First-principles data

formula, space group, functional, remark, result
tetragonal Sr-Zr-Pd compound SrZrPd6, P4/mmm, r²SCAN, "metallic, and in good metals electrons carry most of the heat", bulk modulus divided by modulus of rigidity 2.36; longitudinal acoustic velocity 4.42 km s⁻¹; vt 2.30 km s⁻¹; average acoustic velocity 2.57 km s⁻¹; Debye temperature θD 296 K; minimum lattice thermal conductivity κ_min 0.75 W/m-K
monoclinic sodium lead hafnium chloride (Na2PbHfCl8), P2/m, r2SCAN+rVV10, -, hole effective mass along [101] 0.32 m_e; hole effective mass along b 1.6 m_e